1. brannerite-type zinc metavanadate, Mo on the vanadium site (Mo_V): r2SCAN with HSE06 band edges (remark: further charges may be stable) transition level above valence band (+1/0) 3.19 eV, transition level below conduction band (+1/0) 0.63 eV
2. AlBa₂LiS₄ (P2₁/m, #11), at 300 K: r2SCAN+rVV10 cubic forces at classical thermal displacements percent of harmonic 19, four phonon percent of heat carrying phonons scattering 22, tunnelling percent of conductivity 13
3. In₅Ni₂Zr₄ (P2/m, #10): r2SCAN meta-GGA formation energy -0.45 eV per atom
4. MoW₃Te₂Se₄S₂ (P3m1, #156): HSE06 hybrid DFT calculated band gap 0.00 eV
5. TiK₂RbCl₆ (P1, #1): r2SCAN+U+rVV10 quadrupole coupling size (Ti) 54.1 MHz, highest NQR line (Ti) 11.6 MHz
6. AgNa₂KCl₄ (Cmcm, #63): r2SCAN+rVV10 nearest neighbours (Ag–Cl) 2.53 Å, nearest neighbours (Na–Cl) 2.74 Å, nearest neighbours (K–Cl) 3.07 Å
7. Mg2CdZn2S5 (I-4m2): r2SCAN meta-GGA energy above hull 26 meV/atom, cohesive energy 3.42 eV/atom, density 3.43 g/cm³
8. pseudolyonsite (copper(II) orthovanadate), at 600 K: r2SCAN meta-GGA median speed (heat carriers along the worst direction) 1.5 km/s, median lifetime (heat carriers along the worst direction) 4.6 ps
9. CrB-type scandium monosilicide: r2SCAN meta-GGA plasma energy 4.0 eV, root mean square Fermi speed 0.48 ×10⁶ m/s, states of both spins at Fermi level 0.49 per eV per atom, electron phonon coupling lambda 0.24, transport electron phonon coupling 0.27, phonon energy below which half of the transport coupling lies 27 meV
10. Pt₅Ni₇ (C222, #21): r2SCAN meta-GGA magnetisation 0.53 T, spin polarisation at Fermi level -53 %
11. CoCsBr₃ (C2/m, #12): r2SCAN+U+rVV10 shifted to the HSE06 gap refractive index at long wavelengths 1.78, electronic permittivity 3.16, refractive index at 589 nm 1.82, birefringence at long wavelengths 0.071, birefringence at 589 nm 0.083, Abbe number 28
12. V2O2(AsO4) (P212121): r2SCAN+U effective density of valence states at 300 K 3.4e+20 per cm³, distance to the next valence band of its spin 0.00 eV, distance to the valence top of the other spin 2.07 eV
13. PuIF (P4/nmm, #129): r2SCAN+rVV10 electrons per atom (filled shells, F 2p) 5.5, band centre from the Fermi level (filled shells, F 2p) -8.20 eV
14. ScGeSbO6 (P42nm), Si on Sb's site: r2SCAN with HSE06 band edges (remark: further charges may be stable) transition level above valence band (0/-1) 1.16 eV, transition level below conduction band (0/-1) 2.63 eV
15. MgCd7Se4Te4 (P3m1), neutral Se-on-Te antisite (site 1 of 4), 48-atom cell: TASK calculated widest gap near the Fermi level 1.581 eV, calculated gap between filled and empty levels 1.581 eV
16. Sn₃AuBa₃ (C2/m, #12): r2SCAN meta-GGA states at the Fermi level per eV per atom of its element (Ba 5d) 0.37, states at the Fermi level per eV per atom of its element (Au 5d) 0.091, states at the Fermi level per eV per atom of its element (Sn 5s) 0.009, states at the Fermi level per eV per atom of its element (Sn 5p) 0.47